Computed values

## Na5AgP2 (space group P63/mmc)
DFT-r2SCAN results
energy above hull: 19 meV/atom
cohesive energy: 2.31 eV/atom
density: 2.52 g/cm³

## C4CaMg3O12 (space group R32, No. 155), Cl-for-O substitution (Cl_O), Wyckoff position 9e at (0.86, 0, 0.5)
r2SCAN with HSE06 band edges results
transition level above valence band (+1/0): 4.29 eV
transition level below conduction band (+1/0): 2.74 eV
transition level above valence band (0/-1): 4.57 eV
transition level below conduction band (0/-1): 2.46 eV

## TaRu7 (space group P-6m2)
DFT-PBEsol results
volume: 13.9 Å³/atom

## Ir6RhSc (space group Fm-3m, No. 225)
DFT-r2SCAN results
permittivity at 633 nm (ε1): -22
permittivity at 633 nm (ε2): 33

## zinc silicon phosphide (ZnSiP2) (space group P-4m2, No. 115), reaction: release_Zn
the RPA on a reaction (on r2SCAN's orbitals) results
energy to give off solid Zn by the RPA: 0.96 eV per Zn atom

## corundum (alumina), 300 K
DFT-r2SCAN results
cubic forces at classical thermal displacements percent of harmonic: 10
four phonon percent of heat carrying phonons scattering: 3
tunnelling percent of conductivity: 2

## Cs3KCl4 (space group Cmmm)
B3LYP results
computed widest gap near the Fermi level: 6.345 eV
computed gap between filled and empty levels: 6.345 eV

## YRu2As2 (space group I4/mmm)
DFT-r2SCAN results
shear modulus: 69.8 GPa
Young's modulus: 181 GPa
Poisson ratio: 0.30
density: 8.39 g/cm³
hydrostatic bulk modulus: 146 GPa
universal anisotropy index: 0.35

## CuPt-ordered InAs0.5P0.5
GW (G0W0@r2SCAN) results
computed band gap: 0.84 eV

## ordered CaIn1.5Ga0.5 (space group P3m1, No. 156)
DFT-r2SCAN results
field gradient Vzz (Ga): 1.92 ×10²¹ V/m²
field gradient's asymmetry (Ga): 0.00
quadrupole coupling size (Ga): 7.96 MHz
highest NQR line (Ga): 3.98 MHz

## Mg3O12Si4Sr (space group C2, No. 5)
diffusion Monte Carlo on cohesion (with LDA's fixed nodes, against r2SCAN) results
correction by diffusion Monte Carlo to the cohesive energy: -0.01 eV per atom

## C3NZr4 (space group R-3m, No. 166), interstitial P atom (P_i)
DFT-r2SCAN results
change of the cell's net moment with one P atom added: 0.00 μB

## Sr2MnS3 (space group Pnma)
DFT-r2SCAN results
mean Bader charge (Sr): 1.54 e
mean Bader charge (Mn): 1.13 e
mean Bader charge (S): -1.40 e

## Hf5Mn4Pd (space group P4/mmm, No. 123)
DFT-r2SCAN results
states at the Fermi level: 0.58 per eV per atom

## C13H7Cl3O2 (space group P-1, No. 2)
DFT-HSE06 results
computed least direct gap: 4.32 eV
computed band gap with spin-orbit coupling: 4.25 eV

## dimolybdenum nitride (100) on aluminum arsenide (110)
r2SCAN+rVV10 results
remark: this method failed a lab check: work of separation
work of separation: 1.72 J/m²

## Bi2CuIrO6 (space group P-1)
r2SCAN+U results
states at the Fermi level: 0.15 per eV per atom

## Ge3Li8Zn2 (space group R-3c, No. 167)
DFT-r2SCAN results
remark: metallic, and in good metals electrons carry most of the heat
bulk over shear modulus: 1.06
longitudinal sound speed: 5.21 km/s
transverse sound speed: 3.37 km/s
mean sound speed: 3.70 km/s
Debye temperature: 445 K
minimum lattice thermal conductivity: 1.1 W/(m K)

## AsLiNPa (space group P4/nmm, No. 129)
r2SCAN + SOC results
valence spin splitting: 0.00 meV
valence spin splitting coefficient α: 0.00 eV Å
conduction spin splitting: 0.00 meV
conduction spin splitting coefficient α: 0.00 eV Å

## BBi3O9Te (space group P63, No. 173), Bi monovacancy (V_Bi)
r2SCAN with HSE06 band edges results
remark: further charges may be stable
emission width at 300 K (electron capture at charge -2): 0.68 eV

## CrI4V (space group P-1, No. 2)
r2SCAN+U+rVV10 shifted to the HSE06 gap results
refractive index at 589 nm (at 27° from c): 2.17
refractive index at 589 nm (at 49° from b): 2.28
refractive index at 589 nm (at 43° from b): 2.37

## BaCaAg3 (space group Cmcm)
DFT-r2SCAN results
width of hyperbolic range: 0.00 eV
mean interband ε2 from 800 to 2500 nm: 28

## O4SbSc (space group I41md, No. 109)
DFT-r2SCAN results
field gradient Vzz (Sc): 5.18 ×10²¹ V/m²
field gradient's asymmetry (Sc): 0.50
quadrupole coupling size (Sc): 27.5 MHz
highest NQR line (Sc): 5.74 MHz
field gradient Vzz (Sb): 11.0 ×10²¹ V/m²
field gradient's asymmetry (Sb): 0.23

## Ba3O15Ta5 (space group P4/mbm, No. 127), inner-shell 4f electrons of Ta atoms, reference: tantalum, in space group 229
DFT-r2SCAN results
binding energy from the Fermi level: 25.21 eV
binding energy shift: 3.61 eV
initial state part of the shift: 3.44 eV
screening part of the shift: 0.18 eV

## PuBr3-type dysprosium chloride, (021)-oriented surface, outermost layer Cl, subsurface Dy, from the bulk band edges
DFT-HSE06 results
remark: 4f levels left out
surface ionization energy: 8.58 eV

## Al9Ga4Sc11 (space group Cmmm, No. 65)
DFT-r2SCAN results
plasma frequency: 2.08 eV
rms Fermi velocity: 2.96 ×10⁵ m/s
resistivity times mean free path: 39.4 ×10⁻¹⁶ Ω m²
lowest plasma frequency: 1.20 eV
highest plasma frequency: 3.11 eV
resistivity times mean free path along best axis: 20.6 ×10⁻¹⁶ Ω m²

## amorphous Si2N2O, Y-for-Si substitution (Y_Si), average over sites
DFT-r2SCAN results
remark: the same calculation in HSE06 failed its lab check in oxides; a learned potential made the glass
transition level above valence band (0/-1): 0.40 eV

## O5PdSrV (space group P-1, No. 2)
DFT-r2SCAN results
field gradient Vzz (Sr): 5.12 ×10²¹ V/m²
field gradient's asymmetry (Sr): 0.23
quadrupole coupling size (Sr): 37.8 MHz
highest NQR line (Sr): 6.27 MHz
field gradient Vzz (V): 2.51 ×10²¹ V/m²
field gradient's asymmetry (V): 0.87

## LiSe8 (space group P-1)
HSE06+D3(BJ) results
formation energy: -0.06 eV/atom

## AgK6Sn2 (space group R-3m, No. 166)
DFT-r2SCAN results
net spin moment (with spin-orbit coupling): 0.36 μB per formula unit

## As2InK2 (space group C2/m, No. 12)
DFT-HSE06 results
computed band gap: 0.10 eV

## AlBa2Mg3Sn4 (space group P-4m2, No. 115), Mössbauer signal from 119Sn nuclei
DFT-r2SCAN results
mean isomer shift against CaSnO3 or SnO2: 2.02 mm/s